## GaZnSrBa (space group R3m, rhombohedral)
r2SCAN+rVV10 results
layer thickness between outermost nuclei: 4.15 Å
layer strain when freed: 1.1 %
layer spacing in the crystal: 8.30 Å
shortest contact between layers: 4.74 Å